Q: What does r²SCAN give for V substituting for Al in NbRu2Al (Fm-3m) (1 in 8)?
A: The substitution energy is 1.84 eV.

Q: What does LAK give for PdAl₄Si (I4₁/amd) (remark: doubtful: it includes the strain energy of another functional's geometry)?
A: The formation energy is -0.23 eV per atom.

Task: estimate the r2SCAN+rVV10 result for orthorhombic MoP₂(111) on an orthorhombic Sb₂S₃(100) substrate, lattice match 2.
Answer: shortest distance across 2.52 Å and interface dipole 0.278 eV

Q: What does r²SCAN give for Pu₃Pd₄ (R-3)?
A: The mean Bader charge (Pu) is 1.32 e and the mean Bader charge (Pd) is -0.99 e.

Task: estimate the r2SCAN+rVV10 result for a (0001)-oriented surface of ordered W₀.₇₅Mo₀.₂₅Se₂ (P-6m2) (outermost layer Se, subsurface W, Se, Se and Mo and, on the other side, outermost layer Se, subsurface W, Se, Se, W, Se, Se and Mo).
Answer: mean surface energy 0.20 J/m², cleavage energy 24.7 meV/Å² and mean tensile surface stress averaged over directions 0.0 N/m

Task: estimate the HSE06 with spin–orbit coupling result for Ge3Te2Se (P-3m1).
Answer: undoped carriers of each sign (300 K) 4.4e+15 per cm³, undoped carriers of each sign (600 K) 5.4e+17 per cm³ and undoped carriers of each sign (900 K) 5e+18 per cm³

Task: estimate the r2SCAN+U result for MnScO₃ (P2₁/c) (temp. 300 K).
Answer: cubic forces at classical thermal displacements percent of harmonic 15, four phonon percent of heat carrying phonons scattering 18 and tunnelling percent of conductivity 32

Task: estimate the HISS result for BaAg₂SiSe₄ (I-42m) (+1.5% biaxial strain parallel to (001), zero out-of-plane strain) (remark: without LO-TO splitting).
Answer: highest zone-center phonon frequency 424 cm⁻¹